Computed values

At the PET-MAD-S 1.6 (machine-learned potential) level, AlGeHSr (P3m1, trigonal) shows a unit cell volume of 77.61 Å³, a number of atoms in the cell of 4 and a volume per atom of 19.40 Å³. According to DFT (r2SCAN), GaIrY (Pnma, orthorhombic) has a unit-cell volume of 227.4 Å³ and a number of atoms in the cell of 12. At the DFT (PBEsol) level, WZr3 (Pm-3n, cubic) shows a cell volume of 159.1 Å³, a number of atoms in the cell of 8 and a volume per atom of 19.88 Å³. According to MACE-MPA-0 (machine-learned potential), TiZnB (P-3m1) has a unit-cell volume (Z = 2) of 75.71 Å³. According to DFT (PBE), CNOTl (Ima2, orthorhombic) has a unit cell volume of 311.4 Å³ and a number of formula units Z of 4. According to DFT (r2SCAN), Hf4Zr2Sn3N4 (Pmm2) has a unit-cell volume of 413.9 Å³, a number of atoms in the cell of 26 and a volume per atom of 15.92 Å³. According to DFT (r2SCAN), Mg (I4/mmm) has a unit cell volume of 45.04 Å³ and a number of atoms in the cell of 2. According to r2SCAN+D4, Nd(NH2SO3)3·2H2O (P-1, triclinic) has a unit cell volume of 567.3 Å³, a number of formula units Z of 2 and a volume per atom of 10.13 Å³. According to DFT (PBEsol), Rb2PdF6 (Fm-3m) has a volume of the unit cell of 627.0 Å³ and a number of formula units Z of 4. According to DFT (PBEsol), Ga4HfMoV (I-4m2, tetragonal) has a volume of the unit cell (Z = 2) of 214.1 Å³. According to r2SCAN+D3(BJ)-ATM, CaMo2O8Sr (I-4, tetragonal) has a volume of the unit cell of 327.7 Å³, a number of atoms in the cell of 24 and a volume per atom of 13.65 Å³. According to r2SCAN+rVV10, arsenolite (As2O3) has a unit cell volume of 1303 Å³ and a number of atoms in the cell of 80. At the hybrid DFT (HSE06) level, WMoO6 (P212121) shows a unit cell volume of 539.5 Å³ and a number of atoms in the cell of 32. According to HISS, Re3Si (Pm-3n, cubic) has a unit cell volume (Z = 2) of 110.8 Å³ and a volume per atom of 13.86 Å³. At the DFT (r2SCAN) level, AuRhTi (C2/c, monoclinic) shows a unit-cell volume of 186.7 Å³ and a number of atoms in the cell of 12. According to DFT (r2SCAN), AlMnPtRu (F-43m, cubic) has a cell volume of 222.2 Å³ and a number of atoms in the cell of 16.